DFT-r2SCAN predicts that Sc2OSe2 (I4/mmm) has a net magnetization of 0.0 μ_B/atom. DFT-r2SCAN gives Hf2SnB2 (R-3m) a net magnetization of 0.0 μ_B/atom. DFT-r2SCAN gives C49 TiSi2 a net magnetization of 0.0 μ_B/atom. r²SCAN+rVV10 predicts that Ba2GeAs2 (P2_1/c) has a net magnetization of 0.0 μ_B/atom.